First-principles data

Crystal & Space group & Case & Theory & Remark & Result \\
\hline
MnCo3Ga2 & P-3m1 & at 1.5 GPa & MACE-MPA-0 (machine-learned potential) & - & atomic volume 11.8 Å3/atom \\
Sc2AsTe & R-3m & - & the bands' velocities (r2SCAN, with PBEsol's spin-orbit correction) & - & ωp (r2SCAN + SOC correction, if any) 3.74 eV \\
amorphous Hf23.5Al17O34N25.6 & - & - & r2SCAN with HSE06's shift & a learned potential made the glass & theoretical Tauc bandgap Eg 3.632 eV; n(633 nm) 2.239 \\
intermetallic Pd3Pt3Cu4 & P2/m, #10 & m/n superlattice, m = 1, n = 1 & MACE-MPA-0 (machine-learned potential) & - & atomic volume 14.3 Å3/atom \\
aluminate sodalite Al6Ca4O12S & - & at T = 600 K & r2SCAN & - & median group velocity vg of the heat carriers 3.0 km/s \\
nickel tin fluoride (NiSnF6) & R-3, #148 & at T = 600 K & r2SCAN+U & - & ω at 50% κph accumulation (100 nm grains) 69 cm^-1; ω at 90% κph accumulation (100 nm grains) 168 cm^-1 \\
TiSiC2 & Pmc21 & V substituting for Ti, 1 in 8 & AM05 & - & theoretical largest eigenvalue gap in the neighborhood of the Fermi level 0.468 eV; theoretical E_gap (HOMO-LUMO) 0.000 eV \\
AgAuF4 & Fddd & - & r2SCAN & - & dimensionless Fröhlich hole–phonon coupling constant 10.6; averaged LO-phonon energy ELO 21 meV \\
yttrium phosphide (YP5) & P2_1/m, #11 & - & r2SCAN with spin–orbit coupling & The undoped crystal's own electrons and holes change the coefficient by 10 μV/K or more up to 10¹⁹ per cm³ at 600 K and up to 10²⁰ at 900 K, and the second set's often at heavier doping and lower temperature too. Those values, of which some even have their sign reversed, hang on the gap, and on giving electrons and holes the same relaxation time. r2SCAN usually makes a gap too narrow. HSE06 gives these bands a gap of 0.70 eV & undoped thermopower S at 600 K with relaxation time inversely proportional to the DOS -229 uV/K; undoped thermopower S at 900 K with relaxation time inversely proportional to the DOS -209 uV/K \\
intermetallic U3RuRh2Sn3 & P-6, #174 & +1.5% equibiaxial strain in (0001) & r2SCAN & doubtful & density of states within about 0.2 eV of the Fermi energy 0.858 states/eV per atom; degree of spin polarisation around EF 55.94 %; max. atomic spin moment ms 2.127 μB; E_strained − E_unstrained 4.476 meV/atom; average in-plane normal stress (+ tensile, − compressive) 2.324 GPa \\
Sr2GeSb2 & P2_1/c, #14 & - & r2SCAN+rVV10 & - & elastic stiffness C44 18.5 GPa; elastic stiffness C55 22.3 GPa; elastic stiffness C66 28.5 GPa; elastic stiffness C15 0.4 GPa; elastic stiffness C25 -6.3 GPa; elastic stiffness C35 8.4 GPa \\
AgGeSiP3 & Cm, #8 & point defect C_{P}, 2a (0.82, 0, 0.58) & r2SCAN with HSE06 band edges & - & acceptor level (0/−1) above Ev 0.04 eV; acceptor level (0/−1) below Ec 0.27 eV \\